Simulation summary

formula, space group, system, method, net moment [μB/atom], measured
CaMnBr₅Cl, "P1, triclinic", -, DFT-LDA, 0.4, -
C₁₄H₂₀N₂NiO₈S₂, "P1̄, triclinic", -, r2SCAN+rVV10, 0.0, -
SrFe(TeO₃)₂, "C2/c, monoclinic", -, r2SCAN+U, 0.0, -
CoAl₅(112̄0), "P3̄m1, trigonal", 8.4 Å slab, optB88-vdW, 0.1, -
C15 LuRh₂, "Fd3̄m, cubic", -, vdW-DF2, 0.0, -
NbMn2Te6, C2/m, "+1.6% biaxial strain in the (010) plane, other dimensions held", rVV10, 0.5, -
Heusler TiCo2Al, Fm-3m, -, DFT-LDA, 0.2, saturation moment per atom = 0.185 μB (L2_1 Heusler)
Th₄FeCoC₄H₂, "Pmmm, orthorhombic", -, r2SCAN meta-GGA, 0.0, -